Computed values

Formula	Space group	Case	Theory	Remark	Result
TaNbP2	P4/mmm	-	PET-OMAD-S (machine-learned potential)	-	lowest optical phonon frequency at Γ (imaginary shown as negative) -189.4 cm⁻¹
AcPt intermetallic	Pnma	-	DFT (PBEsol)	-	thermal pressure coefficient at 300 K (PBEsol) 2.85 MPa/K; magnitude of (∂P/∂T)_V at 300 K from PBEsol 2.85 MPa/K
Li2EuGeS4	I-42m	-	DFT (PBE)	-	maximum magnetic moment on an individual atom 6.82 μ_B; saturation magnetization 0.00 T; min(E_non-FM) − EFM -1 meV per magnetic atom
ScInSb2O6	R3	-	r2SCAN+rVV10	-	magnetization M 0.00 μB/atom
chromium fluoride Cr2F5	C2/c	spins alternating (001) planes	vdW-DF2	-	calculated direct band gap 0.600 eV
BeAlPTe	Pmn21	-	HSE06 hybrid DFT	-	calculated minimum direct energy gap 2.40 eV
Li2LaSe2I	P-3m1	-	a learned potential, quasi-harmonic to first order, on a structure that the potential relaxed and DFT didn't	-	orientationally averaged coefficient of linear thermal expansion α at 300 K from a machine-learned interatomic potential 29.9 ×10⁻⁶ K⁻¹; Grüneisen parameter γ at 300 K (MLIP) 1.97; thermal pressure coefficient αK_T at 300 K (MLIP) 3.04 MPa/K; linear thermal expansion coefficient along the a axis at 300 K from a machine-learning potential 25.9 ×10⁻⁶ K⁻¹; b-axis CTE at 300 K (ML potential) 25.9 ×10⁻⁶ K⁻¹; thermal expansion coefficient along the c axis at 300 K from a machine-learned potential 37.8 ×10⁻⁶ K⁻¹
SnClF	Pnma	-	HSE06 hybrid DFT	-	calculated Eg 4.26 eV
strontium zinc phosphide Sr2ZnP2	Cmc2_1	-	DFT (PBE)	-	calculated Eg 0.81 eV
cesium manganese iron telluride CsMnFeTe3	C222_1	-	r2SCAN linear response	-	spin-wave velocity (linear response) 24.7 km/s
C15 ThIr2	-	-	MACE-MPA-0 (machine-learned potential)	-	polycrystalline shear modulus in the Voigt-Reuss-Hill approximation 46.18 GPa; Hill Young's modulus EH 129.1 GPa; elastic modulus C11 250.2 GPa; elastic modulus C12 191.4 GPa; elastic modulus C44 62.51 GPa; Poisson's ratio (Voigt–Reuss–Hill average) 0.398
HfZrH6	Pm-3	-	r2SCAN meta-GGA	-	magnetization M 0.00 μB/atom
WMoS2Se2	Cm	two-dimensional crystal, 3 layers	HSE06@PBE	doubtful	conduction band minimum below the vacuum level 3.21 eV
MgZnO2	P4/mmm	+2.4% biaxial strain in the (001) plane	PW91	-	CBM effective mass 0.22 mₑ
KLi2SbS4	I-42m	-	r2SCAN meta-GGA	-	electron density-of-states effective mass 0.75 mₑ; m*e along the lightest axis 0.70 mₑ; maximum directional electron effective mass 0.86 mₑ; interband spacing to the next-higher band at the electron band edge 1.74 eV; density of states effective mass of holes mdh 3.74 mₑ; mh* along the lightest direction 2.39 mₑ
MoSe2 containing 10^16.77 Nb atoms/cm³, grown at 440 °C and anion richness 0 (0 = anion-poor, 1 = anion-rich)	-	-	HSE06 with PBEsol spin-orbit shift	-	acceptor binding energy 0.151 eV
SnBiSbTe4	C2/m	two-dimensional crystal, 1 layer	rVV10	doubtful	surface ionization energy 5.20 eV
Lu2O(OH)4	P21	-	r2SCAN+D4	-	formation energy -2.36 eV per atom
NbHfCN	P4/mmm	-	PET-OMat-S (machine-learned potential)	-	polycrystalline shear modulus in the Voigt-Reuss-Hill approximation 143.9 GPa; Hill Young's modulus EH 365.4 GPa; elastic modulus C11 483.1 GPa; elastic modulus C12 230.0 GPa; elastic modulus C13 116.2 GPa; elastic modulus C33 495.8 GPa
indium gallium aluminum phosphide InGaAlP3	P3m1	+2.4% uniaxial strain along [0001], other dimensions held	DFT-LDA	-	CBM effective mass 0.11 mₑ
sodium aluminum sulfide NaAlS2	R-3m	temperature: 300, bands: hse06, carriers: holes, doping: 19	perturbation theory (r2SCAN)	-	ε∞ (AMSET input) 4.8
SnGeSi4	Imm2	+1% biaxial strain in the (001) plane	DFT (PBEsol)	-	total energy per atom referenced to zero strain 1.820 meV atom⁻¹; average in-plane normal stress (+ tensile, − compressive) 1.313 GPa
InAl2P3	P3m1	-	DFT (PBEsol)	-	lowest optical phonon frequency at Γ (imaginary shown as negative) 63.53 cm⁻¹; κl,avg (300 K) 30.83 W/m-K; 300 K lattice thermal conductivity (LTC) transverse to the c axis 37.53 W/m-K; lattice thermal conductivity in the c direction at 300 K 17.43 W/m-K; orientation-averaged phonon thermal conductivity at 300 K for isotopically pure material 30.89 W/m-K
Li2B3N3Br2	P321	-	rev-vdW-DF2	-	mass density 2.53 g/cm3; ΔE vs. competing phases 29 meV atom⁻¹